Calculated properties

crystal  symmetry  method  HSE06+SOC band gap [eV]
scandium germanide (Sc4Ge3)  I-43d, No. 220  HSE06 with spin-orbit coupling  0.00